Task: estimate the r²SCAN result for Fe–Ta metallic glass (90 at.% Fe and 10 at.% Ta) (remark: a learned potential made the glass).
Answer: harmonic heat capacity at 500 K 0.355 kJ/(kg K) and harmonic heat capacity at 600 K 0.358 kJ/(kg K)

Task: estimate the r2SCAN+rVV10 result for a-Si<sub>0.16</sub>Te<sub>0.11</sub>Se<sub>0.73</sub> (remark: a learned potential made the glass).
Answer: harmonic heat capacity at 100 K 0.217 kJ/(kg K), harmonic heat capacity at 150 K 0.258 kJ/(kg K), harmonic heat capacity at 200 K 0.281 kJ/(kg K), harmonic heat capacity at 250 K 0.295 kJ/(kg K), harmonic heat capacity at 300 K 0.303 kJ/(kg K) and harmonic heat capacity at 400 K 0.313 kJ/(kg K)

Q: What does r2SCAN+rVV10 give for a-SiLaO<sub>x</sub>N<sub>y</sub> (Si:La = 78:22, O:N = 53:47) (remark: a learned potential made the glass)?
A: The harmonic heat capacity at 100 K is 0.182 kJ/(kg K), the harmonic heat capacity at 150 K is 0.287 kJ/(kg K), the harmonic heat capacity at 200 K is 0.377 kJ/(kg K), the harmonic heat capacity at 250 K is 0.453 kJ/(kg K), the harmonic heat capacity at 300 K is 0.517 kJ/(kg K) and the harmonic heat capacity at 400 K is 0.610 kJ/(kg K).

Task: estimate the r2SCAN+rVV10 result for a-Si<sub>0.63</sub>Li<sub>0.25</sub>Na<sub>0.12</sub>O<sub>1.445</sub> (remark: a learned potential made the glass).
Answer: harmonic heat capacity at 100 K 0.318 kJ/(kg K), harmonic heat capacity at 150 K 0.495 kJ/(kg K), harmonic heat capacity at 200 K 0.640 kJ/(kg K), harmonic heat capacity at 250 K 0.757 kJ/(kg K), harmonic heat capacity at 300 K 0.853 kJ/(kg K) and harmonic heat capacity at 400 K 0.995 kJ/(kg K)

Q: What does r2SCAN+rVV10 give for a-Ge<sub>0.34</sub>Si<sub>0.23</sub>Se<sub>0.43</sub> (remark: a learned potential made the glass)?
A: The harmonic heat capacity at 500 K is 0.369 kJ/(kg K) and the harmonic heat capacity at 600 K is 0.373 kJ/(kg K).

Task: estimate the r2SCAN+rVV10 result for a-Ga<sub>0.12</sub>Sb<sub>0.5</sub>Te<sub>0.38</sub> (remark: a learned potential made the glass).
Answer: harmonic heat capacity at 100 K 0.173 kJ/(kg K), harmonic heat capacity at 150 K 0.192 kJ/(kg K), harmonic heat capacity at 200 K 0.200 kJ/(kg K), harmonic heat capacity at 250 K 0.204 kJ/(kg K), harmonic heat capacity at 300 K 0.207 kJ/(kg K) and harmonic heat capacity at 400 K 0.209 kJ/(kg K)

Q: What does r²SCAN give for Fe<sub>0.78</sub>Mo<sub>0.09</sub>B<sub>0.13</sub> metallic glass (remark: a learned potential made the glass)?
A: The harmonic heat capacity at 500 K is 0.441 kJ/(kg K) and the harmonic heat capacity at 600 K is 0.447 kJ/(kg K).

Q: What does r2SCAN+rVV10 give for a-Zr<sub>0.65</sub>Ti<sub>0.22</sub>Ta<sub>0.13</sub>O<sub>2.065</sub> (remark: a learned potential made the glass)?
A: The harmonic heat capacity at 500 K is 0.540 kJ/(kg K) and the harmonic heat capacity at 600 K is 0.559 kJ/(kg K).

Task: estimate the r2SCAN+rVV10 result for amorphous Si30Ga26Zn25W19 oxide (remark: a learned potential made the glass).
Answer: harmonic heat capacity at 100 K 0.201 kJ/(kg K), harmonic heat capacity at 150 K 0.290 kJ/(kg K), harmonic heat capacity at 200 K 0.359 kJ/(kg K), harmonic heat capacity at 250 K 0.414 kJ/(kg K), harmonic heat capacity at 300 K 0.457 kJ/(kg K) and harmonic heat capacity at 400 K 0.518 kJ/(kg K)

Q: What does r2SCAN+rVV10 give for amorphous P10Te64Se26 (remark: a learned potential made the glass)?
A: The harmonic heat capacity at 100 K is 0.185 kJ/(kg K), the harmonic heat capacity at 150 K is 0.207 kJ/(kg K), the harmonic heat capacity at 200 K is 0.218 kJ/(kg K), the harmonic heat capacity at 250 K is 0.224 kJ/(kg K), the harmonic heat capacity at 300 K is 0.228 kJ/(kg K) and the harmonic heat capacity at 400 K is 0.231 kJ/(kg K).

Task: estimate the r²SCAN result for Fe<sub>0.71</sub>Cr<sub>0.1</sub>Co<sub>0.05</sub>B<sub>0.14</sub> metallic glass (remark: a learned potential made the glass).
Answer: harmonic heat capacity at 100 K 0.240 kJ/(kg K), harmonic heat capacity at 150 K 0.336 kJ/(kg K), harmonic heat capacity at 200 K 0.391 kJ/(kg K), harmonic heat capacity at 250 K 0.423 kJ/(kg K), harmonic heat capacity at 300 K 0.444 kJ/(kg K) and harmonic heat capacity at 400 K 0.467 kJ/(kg K)

Q: What does r2SCAN+rVV10 give for amorphous Hf45Si28Mg18Ti9 oxide (remark: a learned potential made the glass)?
A: The harmonic heat capacity at 100 K is 0.152 kJ/(kg K), the harmonic heat capacity at 150 K is 0.234 kJ/(kg K), the harmonic heat capacity at 200 K is 0.300 kJ/(kg K), the harmonic heat capacity at 250 K is 0.351 kJ/(kg K), the harmonic heat capacity at 300 K is 0.391 kJ/(kg K) and the harmonic heat capacity at 400 K is 0.445 kJ/(kg K).

Task: estimate the r2SCAN+rVV10 result for a-C-H-B (27 at.% H and 25 at.% B, balance C, ρ = 2.213 g/cm³) (remark: a learned potential made the glass; the glass is under strong stress).
Answer: harmonic heat capacity at 100 K 0.164 kJ/(kg K), harmonic heat capacity at 150 K 0.350 kJ/(kg K), harmonic heat capacity at 200 K 0.558 kJ/(kg K), harmonic heat capacity at 250 K 0.773 kJ/(kg K), harmonic heat capacity at 300 K 0.983 kJ/(kg K) and harmonic heat capacity at 400 K 1.35 kJ/(kg K)

Q: What does r2SCAN+rVV10 give for melt-quenched amorphous SiAlZrBON (21.1 at.% Si, 8.9 at.% Al, 3.7 at.% Zr, 3.3 at.% B, 52.9 at.% O and 10.1 at.% N) (remark: a learned potential made the glass)?
A: The harmonic heat capacity at 500 K is 0.902 kJ/(kg K) and the harmonic heat capacity at 600 K is 0.959 kJ/(kg K).

Task: estimate the r2SCAN+rVV10 result for a-Si<sub>0.35</sub>Sr<sub>0.24</sub>Ti<sub>0.22</sub>Al<sub>0.19</sub>O<sub>1.665</sub> (remark: a learned potential made the glass).
Answer: harmonic heat capacity at 500 K 0.761 kJ/(kg K) and harmonic heat capacity at 600 K 0.798 kJ/(kg K)

Task: estimate the r2SCAN+rVV10 result for amorphous Nb50La35Hf15 oxide (remark: a learned potential made the glass).
Answer: harmonic heat capacity at 100 K 0.171 kJ/(kg K), harmonic heat capacity at 150 K 0.249 kJ/(kg K), harmonic heat capacity at 200 K 0.307 kJ/(kg K), harmonic heat capacity at 250 K 0.350 kJ/(kg K), harmonic heat capacity at 300 K 0.381 kJ/(kg K) and harmonic heat capacity at 400 K 0.421 kJ/(kg K)

Task: estimate the r2SCAN+rVV10 result for melt-quenched amorphous titanium lanthanum niobium oxide (La/(Ti+La+Nb) = 0.32, Nb/(Ti+La+Nb) = 0.2) (remark: a learned potential made the glass).
Answer: harmonic heat capacity at 500 K 0.559 kJ/(kg K) and harmonic heat capacity at 600 K 0.578 kJ/(kg K)

Task: estimate the r2SCAN+rVV10 result for a-Al<sub>0.75</sub>La<sub>0.25</sub>O<sub>1.5</sub> (remark: a learned potential made the glass).
Answer: harmonic heat capacity at 100 K 0.198 kJ/(kg K), harmonic heat capacity at 150 K 0.312 kJ/(kg K), harmonic heat capacity at 200 K 0.408 kJ/(kg K), harmonic heat capacity at 250 K 0.485 kJ/(kg K), harmonic heat capacity at 300 K 0.545 kJ/(kg K) and harmonic heat capacity at 400 K 0.627 kJ/(kg K)

Q: What does r2SCAN+rVV10 give for a-Ge<sub>0.49</sub>Se<sub>0.14</sub>S<sub>0.37</sub> (remark: a learned potential made the glass)?
A: The harmonic heat capacity at 100 K is 0.258 kJ/(kg K), the harmonic heat capacity at 150 K is 0.325 kJ/(kg K), the harmonic heat capacity at 200 K is 0.361 kJ/(kg K), the harmonic heat capacity at 250 K is 0.381 kJ/(kg K), the harmonic heat capacity at 300 K is 0.394 kJ/(kg K) and the harmonic heat capacity at 400 K is 0.407 kJ/(kg K).

Q: What does r2SCAN+rVV10 give for a-Zn<sub>0.68</sub>Sn<sub>0.25</sub>Al<sub>0.07</sub>O<sub>1.285</sub> (remark: a learned potential made the glass)?
A: The harmonic heat capacity at 500 K is 0.533 kJ/(kg K) and the harmonic heat capacity at 600 K is 0.549 kJ/(kg K).

Q: What does r2SCAN+rVV10 give for a-Si<sub>0.52</sub>Al<sub>0.28</sub>P<sub>0.2</sub>O<sub>1.96</sub> (remark: a learned potential made the glass)?
A: The harmonic heat capacity at 500 K is 0.972 kJ/(kg K) and the harmonic heat capacity at 600 K is 1.04 kJ/(kg K).

Task: estimate the r2SCAN+rVV10 result for a-Si<sub>0.12</sub>Te<sub>0.49</sub>Se<sub>0.39</sub> (remark: a learned potential made the glass).
Answer: harmonic heat capacity at 500 K 0.252 kJ/(kg K) and harmonic heat capacity at 600 K 0.254 kJ/(kg K)

Task: estimate the r2SCAN+rVV10 result for a-Ge<sub>0.38</sub>Si<sub>0.27</sub>Te<sub>0.35</sub> (remark: a learned potential made the glass).
Answer: harmonic heat capacity at 100 K 0.194 kJ/(kg K), harmonic heat capacity at 150 K 0.238 kJ/(kg K), harmonic heat capacity at 200 K 0.263 kJ/(kg K), harmonic heat capacity at 250 K 0.278 kJ/(kg K), harmonic heat capacity at 300 K 0.287 kJ/(kg K) and harmonic heat capacity at 400 K 0.297 kJ/(kg K)

Task: estimate the r2SCAN+rVV10 result for a-Ta<sub>0.38</sub>Al<sub>0.31</sub>Hf<sub>0.31</sub>O<sub>2.035</sub> (remark: a learned potential made the glass).
Answer: harmonic heat capacity at 500 K 0.398 kJ/(kg K) and harmonic heat capacity at 600 K 0.414 kJ/(kg K)